First-principles data

Crystal; Symmetry; System; Method; Result
Na₃ScAs₂Se₆; C2/m, no. 12; -; HSE; calculated band gap 2.05 eV
CoCO₃ (cobaltous carbonate); Cmcm, no. 63; -; r2SCAN+U; separation of the two highest valence bands in the VBM spin channel 0.13 eV
ZnAc₂O₄; I4/mmm, no. 139; -1% biaxial strain in the (001) plane; AK13; conduction-band effective mass 0.61 m_0
InGa3Al3Sb7; Imm2; -; r2SCAN+D3(BJ); "calculated width of the largest electronic gap close to EF 0.843 eV; calculated highest occupied to lowest unoccupied eigenvalue gap 0.843 eV"
Rb₂(H₃PO₄)(SeO₄); Pc, no. 7; electrons as charge carriers; HSE06+SOC; "largest ratio of power factor to scattering time at room temperature 3.2 ×10¹⁰ W/(m K² s); largest ratio of power factor to scattering time at 600 K 8.6 ×10¹⁰ W/(m K² s); largest ratio of power factor to scattering time at 900 K 15 ×10¹⁰ W/(m K² s)"
Co₃Ni₄Rh; C2/m, no. 12; -; r²SCAN; "C44 103 GPa; C55 85.7 GPa; C66 76.7 GPa; C15 27.4 GPa; C25 -7.6 GPa; C35 -29.6 GPa"
MnFeGa; Pnma, no. 62; -; r²SCAN; Fermi-level density of states 0.51 per eV per atom
PbBrCl (lead bromide chloride); Pnma, no. 62; p-type carriers; HSE06+SOC; "thermopower S with 1e+18 carriers/cm³ at 900 K 779 μV/K; thermopower S with 1e+19 carriers/cm³ at 900 K 580 μV/K; thermopower S with 1e+20 carriers/cm³ at 900 K 383 μV/K; thermopower S with 1e+21 carriers/cm³ at 900 K 190 μV/K"